## La4C in No. 157
r²SCAN results
unit cell volume: 471.4 Å³
number of formula units Z: 3

## NbZr in No. 65
DFT-LDA results
unit cell volume: 76.11 Å³
number of atoms in the cell: 4

## Ir5Mo4V in No. 123
SevenNet-0 (machine-learned potential) results
unit cell volume: 149.0 Å³
number of atoms in the cell: 10
volume per atom: 14.90 Å³

## Al6MoO12 in R-3
PET-OMat-S+D3(BJ) (machine-learned potential) results
unit cell volume (hexagonal axes): 519.7 Å³
number of atoms in the cell: 57

## MgC2O4 in No. 14
r²SCAN results
unit cell volume (14 atoms): 141.3 Å³

## Sc2NS in No. 166
GGA-PBEsol results
unit cell volume (hexagonal axes): 166.9 Å³
number of formula units Z: 3
volume per atom: 13.91 Å³

## Cr3CoLi4O8 in No. 10
r2SCAN+U results
unit cell volume (16 atoms): 136.6 Å³

## VHfN2 in No. 59
r²SCAN results
unit cell volume: 80.60 Å³
number of formula units Z: 2
volume per atom: 10.07 Å³

## WNbTaHfSi2 in No. 40
r²SCAN results
unit cell volume (Z = 4): 388.5 Å³
volume per atom: 16.19 Å³

## VNb16Ni7O48 in No. 5
r2SCAN+U results
unit cell volume: 1619 Å³
number of formula units Z: 2
volume per atom: 11.24 Å³

## GaCo5Nb2B2 in No. 127
r²SCAN results
unit cell volume: 219.4 Å³
number of formula units Z: 2

## Ru in Im-3m
revPBE results
unit cell volume (2 atoms): 28.75 Å³
volume per atom: 14.38 Å³

## HgMg3S2Te2 in P3m1
MACE-MPA-0 (machine-learned potential) results
unit cell volume: 234.9 Å³
number of formula units Z: 1

## c-Zr3N4
MS2 results
unit cell volume: 306.3 Å³
number of formula units Z: 4
volume per atom: 10.94 Å³

## AuUSb2 in No. 129
HSE results
remark: not the ground state
unit cell volume: 198.5 Å³
number of atoms in the cell: 8

## AlInP2 in No. 115
r²SCAN results
unit cell volume: 91.63 Å³
number of atoms in the cell: 4
volume per atom: 22.91 Å³

## GaMo3C2 in No. 194
HSE results
unit cell volume (Z = 2): 146.2 Å³

## KI in Fm-3m
SCAN results
unit cell volume: 351.6 Å³
number of formula units Z: 4

## SnSiGeC3 in No. 8
DFT-LDA results
unit cell volume (Z = 6): 439.7 Å³
volume per atom: 12.21 Å³

## PdCoFe2 in No. 225
GGA-PBE results
unit cell volume: 207.0 Å³
number of atoms in the cell: 16

## Nb2SSe3 in No. 156
BEEF-vdW results
unit cell volume (6 atoms): 136.4 Å³
volume per atom: 22.73 Å³

## In2Pd5AgAu2 in No. 6
SevenNet-l3i5 (machine-learned potential) results
unit cell volume (Z = 1): 175.6 Å³

## La2IrGe2 in C2/m
r²SCAN results
unit cell volume: 486.6 Å³
number of formula units Z: 4
volume per atom: 24.33 Å³

## Al5GaInSb7 in No. 160
PET-OMat-S (machine-learned potential) results
unit cell volume (hexagonal axes, 42 atoms): 1304 Å³
volume per atom: 31.05 Å³